Computed values

[DFT (r2SCAN)] F₄LiYb (I4₁/a), for T = 600 K: lattice thermal conductivity κL of an individual 100 nm crystallite along the a axis = 2.1 W/m·K, κL ∥ b (within one 100 nm grain) = 2.1 W/m·K, κL ∥ c (within one 100 nm grain) = 2.5 W/m·K
[DFT (r2SCAN)] M-O₄TaTb (remark: 4f levels left out): energy above the convex hull = 0.0 meV atom⁻¹, crystal density = 9.04 g cm⁻³, spin-orbit-corrected formation energy per atom = -3.555 eV/atom